Simulation summary

r2SCAN+U gives Ag<sub>2</sub>CuRuO<sub>4</sub> [P2/m, #10] a unit cell volume of 101.4 Å³ and a number of atoms in the cell of 8. SevenNet-0 (machine-learned potential) predicts that Co<sub>6</sub>PtMn [P4/mmm, #123] has a unit cell volume of 92.86 Å³, a number of atoms in the cell of 8 and a volume per atom of 11.61 Å³.